lutetium scandate (P63cm) was studied in PBE0, where its net moment per formula unit equals 0.00 μB.
Sr2(O2)F2 (C2/m) was studied in DFT (r2SCAN), where its net moment per formula unit equals 0.00 μB.
MnNiSn (P63/mmc) was studied in rMS-RPBEl (remark: another spin order may be lower), where its net moment per formula unit equals 3.78 μB.
Bi2Ir2O7 (Fd-3m) was studied in DFT (r2SCAN), where its net moment per formula unit equals 0.00 μB.
Within DFT (r2SCAN), FeIr (P-6m2) is found to have a net moment per formula unit of 0.00 μB.
Tl2SiTe3 (Pnma) was studied in r2SCAN+rVV10, where its net moment per formula unit equals 0.00 μB.
lanthanum nitride (I4mm) was studied in DFT (r2SCAN), where its net moment per formula unit equals 0.00 μB.
Within r2SCAN+U, CuPtO4 (P21/c) is found to have a net moment per formula unit of 2.95 μB.
Within DFT (PBE), PaOs (Pm-3m) is found to have a net moment per formula unit of 0.00 μB.
Ti2RuAl (P4/mmm) was studied in DFT (r2SCAN) (remark: the magnetic order is undecided), where its net moment per formula unit equals 0.00 μB.
BaSr2Hf6N9 (P63/mmc) was studied in DFT (r2SCAN), where its net moment per formula unit equals 0.00 μB.
Within DFT (r2SCAN), TbNi2Sb2 (P4/nmm) (remark: 4f moments left out) is found to have a net moment per formula unit of 0.00 μB.
Within DFT (r2SCAN), Y4RhSe3 (Cmcm) is found to have a net moment per formula unit of 0.00 μB.
Within DFT (r2SCAN), ZnBeS2 (P41212) is found to have a net moment per formula unit of 0.00 μB.
Within LAK, TiCo2Al2 (I4/mmm) (remark: another spin order may be lower) is found to have a net moment per formula unit of 3.47 μB.
Within r2SCAN+D4, boron thiophosphate (I222) is found to have a net moment per formula unit of 0.00 μB.